Ca2PtGe3 (No. 69) was studied in DFT (r2SCAN), where its interband part of Im ε(ω) at a photon energy of 0.5 eV equals 35, its interband part of Im ε(ω) at a photon energy of 0.75 eV equals 29, its interband part of Im ε(ω) at a photon energy of 1 eV equals 19, its interband part of Im ε(ω) at a photon energy of 1.25 eV equals 11, its interband part of Im ε(ω) at a photon energy of 1.5 eV equals 8.9 and its interband part of Im ε(ω) at a photon energy of 2 eV equals 13.

Zr2CuGe4 (No. 63) was studied in DFT (r2SCAN), where its interband part of Im ε(ω) at a photon energy of 0.5 eV equals 38, its interband part of Im ε(ω) at a photon energy of 0.75 eV equals 40, its interband part of Im ε(ω) at a photon energy of 1 eV equals 40, its interband part of Im ε(ω) at a photon energy of 1.25 eV equals 33, its interband part of Im ε(ω) at a photon energy of 1.5 eV equals 30 and its interband part of Im ε(ω) at a photon energy of 2 eV equals 26.

HoMo6Se8 (No. 148) was studied in DFT (r2SCAN), where its interband part of Im ε(ω) at a photon energy of 3 eV equals 13 and its interband part of Im ε(ω) at a photon energy of 5 eV equals 13.

Ta5Cu (No. 12) was studied in DFT (r2SCAN), where its interband part of Im ε(ω) at a photon energy of 3 eV equals 16 and its interband part of Im ε(ω) at a photon energy of 5 eV equals 14.

Within DFT (r2SCAN), Y3RhAg2 (No. 164) is found to have an interband part of Im ε(ω) at a photon energy of 3 eV of 8.2 and an interband part of Im ε(ω) at a photon energy of 5 eV of 8.8.

PdCu2Au2Zn2 (No. 12) was studied in DFT (r2SCAN), where its interband part of Im ε(ω) at a photon energy of 3 eV equals 8.0 and its interband part of Im ε(ω) at a photon energy of 5 eV equals 5.2.

Zr2Ge (No. 139) was studied in DFT (r2SCAN), where its interband part of Im ε(ω) at a photon energy of 0.5 eV equals 57, its interband part of Im ε(ω) at a photon energy of 0.75 eV equals 42, its interband part of Im ε(ω) at a photon energy of 1 eV equals 28, its interband part of Im ε(ω) at a photon energy of 1.25 eV equals 24, its interband part of Im ε(ω) at a photon energy of 1.5 eV equals 26 and its interband part of Im ε(ω) at a photon energy of 2 eV equals 21.

Within DFT (r2SCAN), Zr2Ru6B (No. 225) is found to have an interband part of Im ε(ω) at a photon energy of 3 eV of 24 and an interband part of Im ε(ω) at a photon energy of 5 eV of 12.

Within DFT (r2SCAN), TiV2P (No. 63) is found to have an interband part of Im ε(ω) at a photon energy of 0.5 eV of 46, an interband part of Im ε(ω) at a photon energy of 0.75 eV of 44, an interband part of Im ε(ω) at a photon energy of 1 eV of 38, an interband part of Im ε(ω) at a photon energy of 1.25 eV of 35, an interband part of Im ε(ω) at a photon energy of 1.5 eV of 28 and an interband part of Im ε(ω) at a photon energy of 2 eV of 23.

Mg2Rh5AgB2 (No. 127) was studied in DFT (r2SCAN), where its interband part of Im ε(ω) at a photon energy of 3 eV equals 11 and its interband part of Im ε(ω) at a photon energy of 5 eV equals 6.9.

Mg3IrPd2Sn3 (No. 189) was studied in DFT (r2SCAN), where its interband part of Im ε(ω) at a photon energy of 3 eV equals 14 and its interband part of Im ε(ω) at a photon energy of 5 eV equals 8.5.

Within DFT (r2SCAN), Zr2TaGe2 (P4/mbm) is found to have an interband part of Im ε(ω) at a photon energy of 0.5 eV of 47, an interband part of Im ε(ω) at a photon energy of 0.75 eV of 30, an interband part of Im ε(ω) at a photon energy of 1 eV of 30, an interband part of Im ε(ω) at a photon energy of 1.25 eV of 29, an interband part of Im ε(ω) at a photon energy of 1.5 eV of 23 and an interband part of Im ε(ω) at a photon energy of 2 eV of 16.